{"formula": "NdHg", "sg": "Pm-3m", "xc": "MVS", "average DOS within approximately ±0.4 eV of the Fermi level [states/eV per atom]": 2.636, "spin polarization around the Fermi energy [%]": 77.96, "largest local spin magnetic moment μ_spin [Bohr magnetons]": 3.480}
{"formula": "orthorhombic intermetallic NbSn2", "sg": "Fddd", "xc": "r2SCAN", "average DOS within approximately ±0.4 eV of the Fermi level [states/eV per atom]": 0.495}
{"formula": "cubic thorium germanide ThGe", "sg": "Fm-3m", "case": "substitutional indium on the germanium site, 1 out of 16", "xc": "r2SCAN", "average DOS within approximately ±0.4 eV of the Fermi level [states/eV per atom]": 0.399}
{"formula": "Ti2NbMoSe8", "sg": "Cm", "case": "+0.5% biaxial strain in the (100) plane", "xc": "r²SCAN+rVV10", "average DOS within approximately ±0.4 eV of the Fermi level [states/eV per atom]": 0.399, "spin polarization around the Fermi energy [%]": 8.42, "largest local spin magnetic moment μ_spin [Bohr magnetons]": 0.877}
{"formula": "rhombohedral Co8Ge5Si3", "sg": "R3", "case": "neutral silicon antisite on the germanium site (site 3 of 3), 32-atom supercell", "xc": "r²SCAN+rVV10", "average DOS within approximately ±0.4 eV of the Fermi level [states/eV per atom]": 0.507}
{"formula": "tetragonal intermetallic MnIr3Al2", "sg": "P4/mmm", "xc": "TM", "average DOS within approximately ±0.4 eV of the Fermi level [states/eV per atom]": 0.377, "largest local spin magnetic moment μ_spin [Bohr magnetons]": 3.614}
{"formula": "paramontroseite VO2", "sg": "Pnma", "case": "+2.4% (010) biaxial strain, out-of-plane dimension fixed", "xc": "PBEsol", "average DOS within approximately ±0.4 eV of the Fermi level [states/eV per atom]": 0.517, "spin polarization around the Fermi energy [%]": 88.42, "largest local spin magnetic moment μ_spin [Bohr magnetons]": 0.858, "strain energy per atom [meV atom⁻¹]": 7.458, "direction-averaged in-plane stress σ_ip (positive for tension) [GPa]": 4.757}
{"formula": "tetragonal intermetallic Ca2TaNb3Ru6", "sg": "I4mm", "xc": "PBEsol", "average DOS within approximately ±0.4 eV of the Fermi level [states/eV per atom]": 0.609, "Hill shear modulus [GPa]": 76.40, "modulus of elasticity (Hill average) [GPa]": 196.2, "highest zone-center phonon frequency of the computed cell [cm-1]": 264.4, "mixing energy relative to CaNb2Ru3 and CaTa2Ru3 in the P4/mmm structure [meV atom⁻¹]": 0.280, "ν_H": 0.284}
{"formula": "trigonal TiSi4TaC6", "sg": "P3m1", "case": "substitutional germanium on the silicon site (site 1 of 4), 1 out of 16", "xc": "r²SCAN+SOC", "average DOS within approximately ±0.4 eV of the Fermi level [states/eV per atom]": 0.164}
{"formula": "trigonal intermetallic Ca3Au4Zn2In2", "sg": "P-3m1", "case": "neutral indium antisite on the gold site (8-fold site), 33-atom supercell", "xc": "r²SCAN+SOC", "average DOS within approximately ±0.4 eV of the Fermi level [states/eV per atom]": 0.458}
{"formula": "rhombohedral copper zinc oxide Cu2ZnO4", "sg": "R3m", "case": "neutral missing copper atom (6-fold site), 28-atom supercell", "xc": "r²SCAN+rVV10", "average DOS within approximately ±0.4 eV of the Fermi level [states/eV per atom]": 0.706}
{"formula": "orthorhombic barium magnesium gold germanide Ba2MgAu4Ge3", "sg": "C222", "case": "substitutional arsenic on the germanium site (5-fold site), 1 out of 9", "xc": "optB88-vdW", "average DOS within approximately ±0.4 eV of the Fermi level [states/eV per atom]": 0.411}